Simulation summary

At the SOGGA11 level, MAX-phase V2CGe shows a unit cell volume of 99.39 Å³ and a number of formula units Z of 2.
At the PET-OMAD-S (machine-learned potential) level, BaZn2InSn (P4/nmm) shows a volume of the unit cell of 244.6 Å³, a number of formula units Z of 2 and a volume per atom of 24.46 Å³.
According to DFT-PBEsol, CuAuGa2S4 (I-4) has a conventional cell volume of 311.4 Å³ and a number of atoms in the cell of 16.
According to DFT-PBEsol, ZrVAg2Ga4 (P4mm) has a volume of the conventional unit cell (Z = 1) of 130.5 Å³ and a volume per atom of 16.31 Å³.
At the DFT-r2SCAN level, Ti3NiB4 (Pmmm) shows a unit cell volume (Z = 1) of 77.84 Å³.
At the DFT-r2SCAN level, TlBiF4 (P4/mmm) shows a volume of the conventional unit cell (Z = 1) of 105.5 Å³ and a volume per atom of 17.59 Å³.
According to vdW-DF2, Nb6C3N2 (C2/m) has a cell volume V (Z = 2) of 280.0 Å³ and a volume per atom of 12.73 Å³.
At the PET-OMat-S (machine-learned potential) level, Mg2Zn2S3Se (P3m1) shows a cell volume of 180.3 Å³ and a number of formula units Z of 1.
At the EAM (force field) level, Fe2CoPd (P4/mmm) shows a volume of the unit cell (Z = 1) of 49.50 Å³ and a volume per atom of 12.37 Å³.
According to rev-vdW-DF2, ZrWS3Se (Pm) has a cell volume V (6 atoms) of 121.0 Å³ and a volume per atom of 20.16 Å³.
According to SevenNet-0 (machine-learned potential), Cd3SeTe2 (I4/mmm) has a unit cell volume of 329.9 Å³, a number of formula units Z of 2 and a volume per atom of 27.50 Å³.
According to DFT (LDA), LaIrAsO (P4/nmm) has a unit-cell volume (8 atoms) of 138.2 Å³ and a volume per atom of 17.28 Å³.
At the WC level, eta-AuSn4 (Ccce) shows a volume of the unit cell (Z = 4) of 509.3 Å³.
According to DFT-PBEsol, TaV5 (C2/m) has a unit cell volume of 165.5 Å³ and a number of atoms in the cell of 12.
According to DFT-r2SCAN, YHf2WRe5 (Cmcm) has a volume of the unit cell (Z = 8) of 1282 Å³.
At the DFT-r2SCAN level, FeB4 (Pnnm) shows a conventional cell volume (Z = 2) of 71.17 Å³.
At the DFT-r2SCAN level, delafossite copper tantalum nitride shows a cell volume (hexagonal axes) of 148.4 Å³, a number of formula units Z of 3 and a volume per atom of 12.37 Å³.
According to DFT-r2SCAN, BaOs2Ge2 (I4/mmm) has a unit cell volume of 209.8 Å³, a number of formula units Z of 2 and a volume per atom of 20.98 Å³.
At the DFT-r2SCAN level, SrLaCu4 (Immm) shows a unit cell volume of 255.5 Å³, a number of atoms in the cell of 12 and a volume per atom of 21.29 Å³.
According to SCAN+rVV10, InSbTe2S (Cm) has a cell volume V of 592.2 Å³ and a number of atoms in the cell of 20.
At the DFT-PBE level, Cd5HgS2Se4 (P3m1) shows a volume of the unit cell of 345.0 Å³ and a number of formula units Z of 1.
According to DFT-PBEsol, Mg6GaSb (Pmm2) has a volume of the conventional unit cell (Z = 1) of 172.4 Å³.
According to SevenNet-0 (machine-learned potential), Sc3IrO (R-3c) has a volume of the conventional unit cell (hexagonal axes) of 462.7 Å³ and a number of formula units Z of 6.
According to DFT-HSE06, BiGaO2S (P4mm) has a unit-cell volume (5 atoms) of 80.47 Å³.
According to PBE+D3(BJ), ordered InP0.5As0.5 (P-4m2) has a unit-cell volume of 108.9 Å³ and a number of atoms in the cell of 4.
At the DFT-PBE level, Mn2TeO6 (Pmn21) shows a volume of the unit cell (18 atoms) of 229.1 Å³ and a volume per atom of 12.73 Å³.
At the DFT-HSE06 level, In2SnC (P63/mmc) shows a unit cell volume (Z = 2) of 157.9 Å³.
According to DFT-PBE, BiCuTe3 (R3m) has a cell volume (hexagonal axes, Z = 3) of 465.9 Å³.
At the DFT-r2SCAN level, Zn3GaN3 (P212121) shows a conventional cell volume of 324.5 Å³ and a number of atoms in the cell of 28.
According to GAM, TiCuAl2 (I-4m2) has a cell volume (Z = 2) of 118.8 Å³.
According to DFT-r2SCAN, ReBe22 (Fd-3m) has a volume of the unit cell (184 atoms) of 1514 Å³.
According to DFT (LDA), rock-salt muriate of potash has a unit cell volume of 222.4 Å³, a number of formula units Z of 4 and a volume per atom of 27.79 Å³.